{"compound": "BaAg2InSn", "space_group": "Imm2", "method": "DFT (r2SCAN)", "cell volume V [Å³]": 273.2, "number of formula units Z": 2}
{"compound": "Si2(CN2)N2", "space_group": "Aea2", "method": "r2SCAN+rVV10", "unit cell volume [Å³]": 366.5, "number of atoms in the cell": 28, "volume per atom [Å³]": 13.09}